{"compound": "IrNi2Te6", "space_group": "#162", "method": "r²SCAN+rVV10", "remark": "metallic, and in good metals electrons carry most of the heat", "B/G ratio": 2.06, "longitudinal acoustic velocity [km s⁻¹]": 3.21, "speed of sound (transverse waves) [km s⁻¹]": 1.74, "average sound velocity [km s⁻¹]": 1.94, "Debye temperature [K]": 202, "lower limit of lattice thermal conductivity [W/m-K]": 0.45}
{"compound": "CO4Ta", "space_group": "#14", "method": "r2SCAN", "V/N [A^3/atom]": 13.0}
{"compound": "CuGa5Ir6", "space_group": "#65", "method": "r2SCAN", "unscreened free-carrier plasma energy ħω_p [eV]": 5.22, "minimum unscreened plasma energy over polarizations [eV]": 5.01, "lowest-energy plasmon [eV]": 20.18, "solar absorptivity of the opaque material [%]": 46, "T_lum (film thickness 10 nm) [%]": 28, "energy width ΔE of the hyperbolic window [eV]": 0.00}
{"compound": "CuAu-I ordered InGaAs2", "space_group": "P-4m2", "system": "temperature: 300", "method": "r²SCAN+rVV10", "c-axis κ_lat at 300 K from first-principles Boltzmann transport (r²SCAN) [W/m-K]": 18.62, "experimental value": "In0.5Ga0.5As (alloy, F-43m): thermal conductivity = 0.05 W/(cm K) (polycrystal, lattice part, minimum of the alloy series)"}
{"compound": "CaCoLa", "space_group": "#63", "method": "r2SCAN", "crystal density [g/cc]": 4.20}
{"compound": "SiTe3Y", "space_group": "#162", "system": "nanosheet, 3 layers", "method": "HSE06+D3", "calculated bandgap [eV]": 1.56}
{"compound": "CaLaSr", "space_group": "#129", "method": "r2SCAN", "number of interstitial electrons per formula unit": 0.02}
{"compound": "Ga2MgSe2Te2", "space_group": "#1", "system": "at 600 K", "method": "r²SCAN+rVV10", "median free path of the heat carriers [nm]": 40, "median v_g (heat carriers) [km s⁻¹]": 1.9, "median lifetime of heat-carrying phonons [ps]": 18}
{"compound": "AtLi10N3", "space_group": "#187", "method": "r²SCAN shifted to the HSE06 gap", "calculated optical absorption onset relative to E_g [eV]": 0.26, "photon energy at which the direct absorption coefficient reaches 10 μm⁻¹ [eV]": 3.09, "direct-transition absorption coefficient α(589 nm) [per μm]": 0.00, "ideal solar cell efficiency for a 0.5 μm thick absorber with direct absorption only [%]": 8.7}
{"compound": "Mg5Pd6Au", "space_group": "Immm", "method": "r2SCAN", "mean atoms-in-molecules (AIM) basin volume for Mg [Å^3]": 5.5, "mean atoms-in-molecules (AIM) basin volume for Pd [Å^3]": 23.3, "mean atoms-in-molecules (AIM) basin volume for Au [Å^3]": 21.1}
{"compound": "AgAl2AuTe4", "space_group": "#121", "method": "r²SCAN+rVV10", "valence-band hole effective mass within the ab plane [m0]": 0.49, "m_h* along c [m0]": 0.51}
{"compound": "CdHg2SeTe2", "space_group": "#36", "system": "valence-band holes", "method": "HSE06+SOC", "(S²σ/τ)_max at T = 300 K subject to abs(S) ≥ 100 μV/K [×10¹⁰ W/(m K² s)]": 4.4}
{"compound": "Rh5VZn2", "space_group": "#139", "method": "r2SCAN", "vanadium electric field gradient (V_zz) [×10²¹ V/m²]": -1.27, "asymmetry parameter η of the V EFG tensor": 0.00, "V quadrupolar coupling constant C_Q (absolute value) [MHz]": 1.60, "highest V NQR frequency [MHz]": 0.343, "zinc electric field gradient (V_zz) [×10²¹ V/m²]": -1.14, "asymmetry parameter η of the Zn EFG tensor": 0.00}
{"compound": "LaMgPd", "space_group": "#189", "method": "revTPSS", "electronic DOS in a window of about ±0.4 eV centered on the Fermi energy [states/eV per atom]": 0.747}
{"compound": "Ag4Ge", "space_group": "P4/nbm", "method": "PET-OMAD-S (machine-learned potential)", "V/N [A^3/atom]": 17.6}
{"compound": "AlAuCaLi", "space_group": "#36", "method": "r2SCAN", "electron-phonon resistivity at 300 K [uOhm cm]": 25.3}